Simulation summary

* Lu3CrO6 in Cmc21: PBE+U (remark: another spin order may be lower) net moment 3.0 μB/formula unit
* Na3Y8Ir9 in P4/mmm: r2SCAN+rVV10 net moment 0.00 μB/formula unit
* Br6ScTi in R-3, no. 148: r2SCAN meta-GGA (remark: another spin order may be lower) net moment 1.00 μB/formula unit
* bixbyite Nd2O3: HSE06 hybrid DFT (remark: 4f moments left out) net moment 0.00 μB/formula unit